Computed values

Formula  Symmetry  Method  Remark  Net magnetic moment [μB per formula unit]
Mg35Ir  P-6m2  r²SCAN  -  0.00
CrO3 (chromium trioxide)  Ama2  GGA-PBE  -  0.00
Sn2CuO2Cl2  C2/m  HSE  another spin order may be lower  1.00
TiTeSe  P21/m  r2SCAN+D4  -  0.00